First-principles data

| formula | space group | theory | result |
|---|---|---|---|
| trigonal RaBPO5 | P3221 | r2SCAN | mean Ra Bader volume 27.1 Å3; mean B Bader volume 1.2 Å3; mean P Bader volume 2.9 Å3; mean O Bader volume 15.4 Å3 |
| orthorhombic Ag2Ti2P2S11 | Pnma | r2SCAN+rVV10 | mean Ag Bader volume 20.8 Å3; mean Ti Bader volume 9.0 Å3; mean P Bader volume 10.1 Å3; mean S Bader volume 24.5 Å3 |
| Y6CoRh2 | P21/c | r2SCAN | mean Y Bader volume 20.9 Å3; mean Co Bader volume 27.9 Å3; mean Rh Bader volume 37.5 Å3 |
| tetragonal Mg2InBi | P4/mmm | r2SCAN+rVV10 | mean Mg Bader volume 8.8 Å3; mean In Bader volume 37.0 Å3; mean Bi Bader volume 43.9 Å3 |
| rhombohedral BaAu3Si | R3m | r2SCAN | mean Ba Bader volume 25.2 Å3; mean Au Bader volume 26.4 Å3; mean Si Bader volume 12.1 Å3 |
| tetragonal Cs2ReOCl5 | I4mm | r2SCAN+rVV10 | mean Cs Bader volume 35.7 Å3; mean Re Bader volume 12.4 Å3; mean O Bader volume 19.0 Å3; mean Cl Bader volume 29.9 Å3 |
| Y3NbFe8 | R3m | r2SCAN | mean Y Bader volume 14.6 Å3; mean Nb Bader volume 18.0 Å3; mean Fe Bader volume 16.1 Å3 |
| orthorhombic TlCeF5 | Immm | r2SCAN | mean Tl Bader volume 32.2 Å3; mean Ce Bader volume 16.1 Å3; mean F Bader volume 18.2 Å3 |
| cubic Ba4CrTa3O12 | Im-3m | r2SCAN+U | mean Ba Bader volume 20.9 Å3; mean Cr Bader volume 8.2 Å3; mean Ta Bader volume 9.6 Å3; mean O Bader volume 12.4 Å3 |
| tetragonal CaAu2Ge2 | I4/mmm | r2SCAN | mean Ca Bader volume 14.6 Å3; mean Au Bader volume 24.2 Å3; mean Ge Bader volume 19.6 Å3 |
| cubic Na6VH8 | Fm-3m | r2SCAN | mean Na Bader volume 9.9 Å3; mean V Bader volume 13.4 Å3; mean H Bader volume 15.7 Å3 |
| orthorhombic DySBr | Pmmn | r2SCAN+rVV10 | mean Dy Bader volume 15.8 Å3; mean S Bader volume 31.3 Å3; mean Br Bader volume 39.1 Å3 |
| monoclinic sodium antimony disulfide | - | r2SCAN | mean Na Bader volume 9.7 Å3; mean Sb Bader volume 23.6 Å3; mean S Bader volume 32.1 Å3 |
| SrCo2F6 | P-31m | r2SCAN+U | mean Sr Bader volume 17.6 Å3; mean Co Bader volume 9.2 Å3; mean F Bader volume 15.5 Å3 |
| tetragonal La2Co3RuSi4 | P-4m2 | r2SCAN | mean La Bader volume 20.2 Å3; mean Co Bader volume 14.1 Å3; mean Ru Bader volume 19.8 Å3; mean Si Bader volume 15.9 Å3 |
| Ba2ZnWO6 | Fm-3m | r2SCAN | mean Ba Bader volume 21.1 Å3; mean Zn Bader volume 8.8 Å3; mean W Bader volume 8.5 Å3; mean O Bader volume 12.4 Å3 |
| monoclinic Sr5Ag2F12 | C2/m | r2SCAN | mean Ag Bader volume 18.4 Å3; mean Sr Bader volume 17.2 Å3; mean F Bader volume 16.1 Å3 |
| monoclinic AgHg2Br5 | Cm | r2SCAN+rVV10 | mean Ag Bader volume 20.2 Å3; mean Hg Bader volume 21.6 Å3; mean Br Bader volume 34.0 Å3 |
| monoclinic RuRhSb6 | C2/m | r2SCAN+rVV10 | mean Ru Bader volume 19.7 Å3; mean Rh Bader volume 19.9 Å3; mean Sb Bader volume 26.4 Å3 |
| orthorhombic SrAsF5 | Pbcm | r2SCAN | mean Sr Bader volume 16.3 Å3; mean As Bader volume 14.9 Å3; mean F Bader volume 14.4 Å3 |
| tetragonal KNaTl2Cl8 | I-4 | r2SCAN+rVV10 | mean K Bader volume 19.6 Å3; mean Na Bader volume 10.1 Å3; mean Tl Bader volume 20.1 Å3; mean Cl Bader volume 32.2 Å3 |
| monoclinic Ir3Ge4 | C2/m | r2SCAN | mean Ir Bader volume 19.9 Å3; mean Ge Bader volume 15.8 Å3 |
| Sc2FeAl4Si2 | I4/mmm | r2SCAN | mean Sc Bader volume 11.8 Å3; mean Fe Bader volume 31.3 Å3; mean Al Bader volume 8.4 Å3; mean Si Bader volume 30.3 Å3 |
| monoclinic Sc5AsS5 | C2/m | r2SCAN | mean Sc Bader volume 10.5 Å3; mean As Bader volume 28.1 Å3; mean S Bader volume 27.2 Å3 |
| Cs3TmBi2S6 | C2/m | r2SCAN+rVV10 | mean Cs Bader volume 35.4 Å3; mean Tm Bader volume 14.8 Å3; mean Bi Bader volume 22.3 Å3; mean S Bader volume 31.0 Å3 |
| monoclinic Na2MgThS4 | P2/m | r2SCAN | mean Na Bader volume 9.4 Å3; mean Mg Bader volume 6.2 Å3; mean Th Bader volume 20.3 Å3; mean S Bader volume 33.8 Å3 |
| triclinic Ni13Pt2 | P-1 | r2SCAN | mean Ni Bader volume 10.8 Å3; mean Pt Bader volume 17.5 Å3 |
| tetragonal La2Pt4InSb3 | P-4m2 | r2SCAN | mean La Bader volume 22.8 Å3; mean Pt Bader volume 24.5 Å3; mean In Bader volume 18.8 Å3; mean Sb Bader volume 21.6 Å3 |
| tetragonal MnPt9Ga2 | P4/mmm | r2SCAN | mean Mn Bader volume 9.6 Å3; mean Pt Bader volume 16.6 Å3; mean Ga Bader volume 10.2 Å3 |
| Sr2CeNpP4 | P2/m | r2SCAN+rVV10 | mean Sr Bader volume 19.3 Å3; mean Ce Bader volume 19.9 Å3; mean Np Bader volume 20.9 Å3; mean P Bader volume 32.4 Å3 |
| tetragonal LaTiAlGe2 | I-4m2 | r2SCAN | mean La Bader volume 22.7 Å3; mean Ti Bader volume 12.5 Å3; mean Al Bader volume 11.7 Å3; mean Ge Bader volume 27.3 Å3 |
| orthorhombic YRhCu | Cmcm | r2SCAN | mean Y Bader volume 15.1 Å3; mean Rh Bader volume 22.7 Å3; mean Cu Bader volume 15.6 Å3 |